Simulation summary

Cs3Sc8Zr4O8N8 (R-3m); r2SCAN+rVV10; conventional cell volume (hexagonal axes): 1311 Å³; number of atoms in the cell: 93
Be3Po2Te (Cmc21); HSE06; volume of the unit cell (24 atoms): 575.5 Å³; volume per atom: 23.98 Å³
AuSi2P3 (Cc); r2SCAN; unit cell volume: 457.9 Å³; number of atoms in the cell: 24
Al2Cu (I4/mmm); EAM (force field); unit cell volume: 80.61 Å³; number of formula units Z: 2; volume per atom: 13.43 Å³
Li4V3Cr5O16 (Cm); PBE+U; conventional cell volume: 574.0 Å³; number of atoms in the cell: 56
Ag2ZnGeTe2Se2 (P1); vdW-DF-C09; cell volume (Z = 1): 212.7 Å³
Cu3Ir4O12 (Im-3); r2SCAN+U; unit cell volume: 406.6 Å³; number of formula units Z: 2
Ni2GaOF5 (I41md); r2SCAN+U; unit-cell volume: 784.8 Å³; number of formula units Z: 8
MgAlH5 (C2221); r2SCAN; cell volume V (Z = 4): 248.9 Å³
Hf7OsO16 (P1); r2SCAN; conventional cell volume (Z = 1): 263.5 Å³
Y2MnPt4As3 (P-4m2); SevenNet-l3i5 (machine-learned potential); volume of the conventional unit cell: 189.5 Å³; number of atoms in the cell: 10
TiRh2Sn (Fmmm); PET-MAD-S 1.6 (machine-learned potential); conventional cell volume: 249.2 Å³; number of formula units Z: 4